{"compound": "Co2Ni3Ag intermetallic", "space_group": "P4/mmm, tetragonal", "system": "+1.5% biaxial strain in the (001) plane, other dimensions held", "method": "r²SCAN", "net magnetization [μ_B/atom]": 0.99}
{"compound": "SrMnN2 (strontium manganese nitride)", "space_group": "Pbca, orthorhombic", "method": "r²SCAN", "net magnetization [μ_B/atom]": 0.00}